{"formula": "MnP-type FeAs", "sg": "Pnma", "xc": "r²SCAN+rVV10", "magnetization M [μ_B/atom]": 0.00}
{"formula": "beta-N4Si3", "case": "T = 600 K", "xc": "DFT (r2SCAN)", "cubic-to-harmonic force ratio in percent at classical thermal displacements": 15, "4ph percentage of the scattering rate of heat-carrying modes": 5, "percentage contribution of tunneling to thermal conductivity": 1}
{"formula": "F2FeH3K2O8P2", "sg": "P21, monoclinic", "xc": "r²SCAN+U", "ΔE_hull [meV/atom]": 0.0, "D_calc [g/cc]": 2.81}
{"formula": "Fm-3m Cu (100) grown on C2221 Y3TaO7 (010)", "xc": "r²SCAN+rVV10", "remark": "this method failed a lab check: work of separation", "work of separation W_sep [J/m^2]": 0.968}
{"formula": "BaSrAg2O8", "sg": "P1", "xc": "DFT (r2SCAN)", "remark": "doubtful", "electron effective mass m* [mₑ]": 1.54}
{"formula": "potassium scandium fluoride KScF4", "sg": "C2/m, monoclinic", "xc": "DFT (r2SCAN)", "elastic tensor component C44 [GPa]": 16.9, "elastic tensor component C55 [GPa]": 17.8, "elastic tensor component C66 [GPa]": 13.9, "elastic tensor component C15 [GPa]": -1.8, "elastic tensor component C25 [GPa]": 0.3, "elastic tensor component C35 [GPa]": -6.6}
{"formula": "NbVRu", "sg": "P4/nmm", "xc": "DFT (r2SCAN)", "shear modulus G [GPa]": 55.0, "Young's modulus E [GPa]": 153, "lateral contraction ratio ν": 0.39, "D_calc [g/cc]": 9.02, "bulk modulus [GPa]": 225, "universal anisotropy factor A_U": 1.1}
{"formula": "barium magnesium germanide BaMg2Ge2", "sg": "I4/mmm, tetragonal", "xc": "r²SCAN + spin-orbit coupling", "remark": "The undoped crystal's own electrons and holes change the coefficient by 10 μV/K or more up to 10²⁰ per cm³ at 300 K, up to 10²¹ at 600 K and up to 10²¹ at 900 K, and the second set's often at heavier doping and lower temperature too. Those values, of which some even have their sign reversed, hang on the overlap, and on giving electrons and holes the same relaxation time. r2SCAN can close a real gap. HSE06 gives these bands no gap", "Seebeck coefficient S (undoped, DOS scattering, 300 K) [μV/K]": 15, "Seebeck coefficient S (undoped, DOS scattering, 600 K) [μV/K]": 21, "Seebeck coefficient S (undoped, DOS scattering, 900 K) [μV/K]": 20}